First-principles data

crystal  symmetry  theory  result  experiment
K4HfSe4  P42/nmc  r²SCAN+rVV10  E_above_hull 6 meV per atom; cohesive energy per atom 3.85 eV/atom; mass per unit volume 3.53 g/cc; ΔH$_f$ (incl. SOC) -1.497 eV/atom  -
CsMnBr3  R-3m  r²SCAN+U+rVV10  E_above_hull 6 meV per atom; mass per unit volume 4.45 g/cc  CsMnBr3 (CsNiCl3 type, P63/mmc): density 4.3 g/cm³ (298 K, pycnometry)